[PBEsol] Sc₂MnNi₃ (Cmmm), +1.6% uniaxial deformation along [001]: net magnetic moment = 0.7 μB per atom